First-principles data

## ZnTa2O6 (Pbcn)
DFT (r2SCAN) results
free energy of adsorption ΔG_ads of OH: 1.27 eV
Gibbs free energy change for converting adsorbed OH to adsorbed O: 2.89 eV
absolute deviation of the OH* → O* reaction free energy from 1.6 eV: 1.29 eV